Q: What does DFT-r2SCAN give for hexagonal DyMgIn [P-62m]?
A: The ħω_ph at 50% of cumulative ρ(77 K) is 10 meV.

Q: What does DFT-r2SCAN give for Nb2C [Pnma]?
A: The ħω_ph at 50% of cumulative ρ(77 K) is 21 meV.

Task: estimate the PBEsol with spin–orbit coupling result for hexagonal SnTa3S6 [P63/mcm].
Answer: ħω_ph at 50% of cumulative ρ(77 K) 15 meV

Task: estimate the DFT-r2SCAN result for monoclinic Nb2Se [C2/m].
Answer: ħω_ph at 50% of cumulative ρ(77 K) 16 meV

Task: estimate the DFT-r2SCAN result for tetragonal SrAuSi3 [I4mm].
Answer: ħω_ph at 50% of cumulative ρ(77 K) 14 meV

Task: estimate the DFT-r2SCAN result for tetragonal KCu4Se3 [P4/mmm].
Answer: ħω_ph at 50% of cumulative ρ(77 K) 5.0 meV

Task: estimate the DFT-r2SCAN result for orthorhombic Sr3Al2Sn2 [Immm].
Answer: ħω_ph at 50% of cumulative ρ(77 K) 12 meV

Task: estimate the DFT-r2SCAN result for D022-TiGa3.
Answer: ħω_ph at 50% of cumulative ρ(77 K) 17 meV

Q: What does DFT-r2SCAN give for L10 TiGa [P4/mmm]?
A: The ħω_ph at 50% of cumulative ρ(77 K) is 16 meV.